1. Mg3Sc7N9 in Amm2: r²SCAN magnetization M 0.00 μB/atom
2. Mg5Ni6Ga in Immm: r²SCAN magnetization M 0.14 μB/atom
3. ferropseudobrookite (FeTi2O5), (001) face, t_film = 20.0 Å: r2SCAN+rVV10 magnetization M 0.50 μB/atom
4. Fe5Ga2Si in I4/mmm: r²SCAN magnetization M 0.00 μB/atom
5. CsBiCuCl6 in C2: r2SCAN+rVV10 magnetization M 0.11 μB/atom
6. Nb2Ni2Si3 in Cmcm: r²SCAN magnetization M 0.00 μB/atom
7. NbV2Co9 in P4/mmm: r²SCAN magnetization M 0.46 μB/atom
8. EuFe2Si2 in I4/mmm, (101) face, t_film = 7.3 Å: HSE magnetization M 2.21 μB/atom
9. Ga3AlO6 in R3: r²SCAN magnetization M 0.00 μB/atom
10. AgIn3As2Te2 in C2: HSE06+D3 magnetization M 0.00 μB/atom
11. Mn3Rh4Ge in I4/mmm: r²SCAN magnetization M 1.68 μB/atom
12. NiCr2S4 in C2/m, (001) surface, 10.3 Å film: GGA-PBEsol magnetization M 0.47 μB/atom
13. LaMn3O4 in Pm-3n: r²SCAN magnetization M 1.53 μB/atom
14. Ag2HgSnTe2S2 in C2: r²SCAN magnetization M 0.00 μB/atom
15. Rb4GeO4 in C2/c: HSE magnetization M 0.00 μB/atom
16. Na3TlFe2O6 in C2/m: r2SCAN+U magnetization M 0.00 μB/atom
17. Be3B in Pnma: r²SCAN magnetization M 0.00 μB/atom
18. W2CoRh in I4/mmm: r²SCAN magnetization M 0.00 μB/atom
19. LaMgCo in Cmcm: r²SCAN magnetization M 0.00 μB/atom
20. PbCoGeO4 in P63: r2SCAN+U (remark: the magnetic order is undecided) magnetization M 0.00 μB/atom
21. MgNi2O3 in C2/m: GGA-PBEsol magnetization M 0.00 μB/atom
22. LaNiAsH in P4/nmm: r²SCAN magnetization M 0.00 μB/atom
23. paramontroseite VO2, -2.4% (010) biaxial strain: HSE magnetization M 0.33 μB/atom
24. Cu6TaNbTe8 in P-4m2: r²SCAN magnetization M 0.00 μB/atom